First-principles data

crystal	space group	theory	result
monoclinic K$_{2}$HfBr$_{4}$Cl$_{2}$	C2/m, no. 12	r2SCAN+rVV10	field gradient Vzz (K) -0.85 ×10²¹ V/m²; field gradient's asymmetry (K) 0.07; quadrupole coupling size (K) 1.24 MHz; highest NQR line (K) 0.619 MHz; field gradient Vzz (Hf) -12.0 ×10²¹ V/m²; field gradient's asymmetry (Hf) 0.14
tetragonal TiAl$_{3}$ (001) with a tetragonal HfSiS (001) overlayer	-	r2SCAN+rVV10	work of separation 1.62 J/m²; shortest distance across 2.33 Å; contact potential 0.343 eV
tetragonal SrMgBiH	P4/nmm, no. 129	r²SCAN	volume 24.2 Å³ per atom
monoclinic PbCd$_{3}$Te$_{4}$	Cm, no. 8	HSE06	calculated smallest direct gap 1.839 eV
tetragonal La$_{2}$Rh$_{4}$Sn$_{3}$Sb	P-4m2, no. 115	r²SCAN	electrons per atom (filled shells, La 5d) 2.0; band centre from the Fermi level (filled shells, La 5d) -2.42 eV; electrons per atom (filled shells, La 4f) 0.2; band centre from the Fermi level (filled shells, La 4f) -1.69 eV; electrons per atom (filled shells, Rh 4d) 8.5; band centre from the Fermi level (filled shells, Rh 4d) -2.52 eV
RhIr	R-3m	r²SCAN	states at the Fermi level 1.06 per eV per atom
Fr2EuF4	I4/mmm	HSE06	calculated band gap 1.06 eV
rhombohedral GdBiO$_{3}$	R-3, no. 148	r²SCAN	density 8.66 g/cm³; energy above competing phases 81 meV/atom; cohesive energy 5.42 eV/atom